First-principles data

When Bi2Ca4N (I4/mmm, tetragonal) is calculated with r²SCAN+rVV10, the ⟨V_Bader⟩(Ca) is 14.6 Å^3, the ⟨V_Bader⟩(Bi) is 54.3 Å^3 and the ⟨V_Bader⟩(N) is 19.2 Å^3.